First-principles data

P2$_1$/m ZrTe$_3$(001) deposited on Fm$\bar{3}$m Cu(110), coincidence cell 2 | r2SCAN+rVV10 | separation work: 1.33 J/m² | shortest nearest-neighbour distance across the interface: 2.55 angstrom | contact potential: 0.536 eV